First-principles data

Sr2MgIr4Ge3 (P-4m2), neutral H in an interstitial position (H_i), simulation box of 30 atoms; r²SCAN; largest displacement magnitude among host-lattice atoms: 0.323 Å